Simulation summary

Crystal, Symmetry, Method, Result
CsCu₂NbSe₂S₂, Cc, r²SCAN+rVV10, unit cell volume (Z = 4) 826.9 Å³
PtPd₂, Cmcm, DFT (r2SCAN), unit cell volume 180.0 Å³; number of formula units Z 4
GdNi₄As₂, P4₂/mnm, DFT (r2SCAN), unit cell volume (Z = 2) 196.3 Å³
MoPAs, Cmc2₁, DFT (LDA), unit cell volume 182.5 Å³; number of atoms in the cell 12
TiRuFeGe, F4̄3m, hybrid DFT (HSE06), unit cell volume (16 atoms) 204.4 Å³
GaHCl₂, C2/c, r²SCAN+D4, unit cell volume 713.0 Å³; number of formula units Z 8; volume per atom 22.28 Å³
CSi₃, P3m1, GFN1-xTB (tight binding), unit cell volume (Z = 1) 65.14 Å³
Mg₁₄GaSb, P6̄m2, DFT (PBE), unit cell volume 359.4 Å³; number of atoms in the cell 16
Ge3Si3N8, Imm2, DFT (PBE), unit cell volume (28 atoms) 261.0 Å³; volume per atom 9.322 Å³
zinc-blende magnesium sulphide, -, MS1, unit cell volume 182.4 Å³; number of formula units Z 4
Au₃AgCu₄Sn₄, Amm2, DFT (PBEsol), unit cell volume 426.4 Å³; number of atoms in the cell 24; volume per atom 17.77 Å³
Ca₂AlO₄, I4/mmm, DFT (r2SCAN), unit cell volume (14 atoms) 160.6 Å³; volume per atom 11.47 Å³
K₂AgAsSeS₃, Cm, MACE-MPA-0 (machine-learned potential), unit cell volume (Z = 2) 463.3 Å³
InGa₅P₆, P4̄m2, DFT (PBEsol), unit cell volume 251.2 Å³; number of atoms in the cell 12
SrPdO₃, P6₃/mmc, r²SCAN+rVV10, unit cell volume (Z = 2) 133.1 Å³
InGa2As3, Imm2, DFT (LDA), unit cell volume 289.9 Å³; number of formula units Z 2
Mg₂Ti₉Co₂I₅, P4̄m2, DFT (r2SCAN), unit cell volume (36 atoms) 931.7 Å³; volume per atom 25.88 Å³
TcGa₃₁Sn₇Sb₁₆AsTe₈, Cm, r²SCAN+rVV10, unit cell volume 3692 Å³; number of atoms in the cell 128
K₃NaW₂O₈, P3̄m1, DFT (r2SCAN), unit cell volume 239.3 Å³; number of formula units Z 1
PtAgF6, P-31c, SevenNet-l3i5 (machine-learned potential), unit cell volume (Z = 2) 239.2 Å³
Na2Li2TeSe, R3m, PET-MAD-S 1.6 (machine-learned potential), "unit cell volume (hexagonal axes, 18 atoms) 447.6 Å³; volume per atom 24.86 Å³"
rock-salt hafnium monocarbide, Fm3̄m, PBEsol+SOC, unit cell volume 97.58 Å³; number of formula units Z 4
Ti₅Ge₃, P6₃/mcm, "PET-OMATPES (a learned potential that was trained on r²SCAN), at its own relaxed structure and not DFT's", unit cell volume (Z = 2) 257.0 Å³
HfZr₂N₄, Cmcm, DFT (r2SCAN), unit cell volume 340.2 Å³; number of formula units Z 4; volume per atom 12.15 Å³
MnNb₃Se₈, R3m, r²SCAN+rVV10, "unit cell volume (hexagonal axes, Z = 3) 785.9 Å³"
V3Mo3N4, P4mm, DFT (PBEsol), unit cell volume (10 atoms) 101.5 Å³; volume per atom 10.15 Å³
Ba₂GaO₃Br, P4/nmm, MACE-MPA-0+D3(BJ) (machine-learned potential), unit cell volume 264.7 Å³; number of atoms in the cell 14
BWO, Aea2, DFT (r2SCAN), unit cell volume 501.8 Å³; number of atoms in the cell 36
PbSi₃O₈, C2, DFT (PBEsol), unit cell volume (Z = 2) 368.9 Å³
La₂CrNiO₆, R3̄, PET-OMat-S (machine-learned potential), unit cell volume (hexagonal axes) 361.9 Å³; number of formula units Z 3
Ca₃MgO₄, Pmmm, rigid-ion Morse (force field), unit cell volume 101.8 Å³; number of formula units Z 1
KMg₃CdP₃, Pmm2, DFT (r2SCAN), unit cell volume (Z = 1) 191.1 Å³; volume per atom 23.89 Å³